DFT results

Calculations on ordered Mg$_{0.2}$Zn$_{0.8}$ (I4/m) (lattice fixed to that of MgAl$_{4}$) with GGA-PBEsol yield a ρλ along the c-axis of 7.364 10⁻¹⁶ Ω m².
Calculations on RuIrGe$_{2}$ (P4/mmm) with GGA-PBEsol yield a ρλ along the c-axis of 10.28 10⁻¹⁶ Ω m².
With GGA-PBEsol, we obtain for BaAlZn2Ga2 (P-3m1) (on the lattice of BaMgZn2Ga2) a ρλ along the c-axis of 24.81 10⁻¹⁶ Ω m².
With r²SCAN, we obtain for Ti$_{2}$ZnSb$_{3}$ (P$\bar{4}$m2) a ρλ along the c-axis of 38.93 10⁻¹⁶ Ω m².
With r²SCAN, we obtain for ordered MgGe$_{0.5}$Sn$_{0.5}$ (I4/mmm) a ρλ along the c-axis of 10.88 10⁻¹⁶ Ω m².
Calculations on CaAlGa3 (I-4m2) with r²SCAN yield a ρλ along the c-axis of 40.42 10⁻¹⁶ Ω m².
Calculations on MoCuAl$_{4}$ (I4/mmm) (lattice fixed to that of TiCuAl$_{4}$) with GGA-PBEsol yield a ρλ along the c-axis of 18.47 10⁻¹⁶ Ω m².
Calculations on Sr2RuGa (R3m) with r²SCAN yield a ρλ along the c-axis of 19.72 10⁻¹⁶ Ω m².
With r²SCAN, we obtain for LaAg$_{3}$Zn$_{2}$ (P6/mmm) (lattice fixed to that of LaPt$_{3}$Zn$_{2}$) a ρλ along the c-axis of 7.638 10⁻¹⁶ Ω m².
With r²SCAN, we obtain for ZnIn$_{2}$ (I4/mcm) (lattice fixed to that of AgIn$_{2}$) a ρλ along the c-axis of 8.553 10⁻¹⁶ Ω m².
With GGA-PBEsol, we obtain for CuAuSn (I4mm) a ρλ along the c-axis of 14.33 10⁻¹⁶ Ω m² and a Poisson's ratio (Voigt–Reuss–Hill average) of 0.392.
With GGA-PBEsol, we obtain for AuSn2In (I4/mmm) (on the lattice of AuAg2In) a ρλ along the c-axis of 5.922 10⁻¹⁶ Ω m².